Computed values

Crystal; Space group; Theory; Volume of the unit cell (hexagonal axes, 12 atoms) [Å³]
SnNi2Sr; R-3m; r2SCAN; 258.6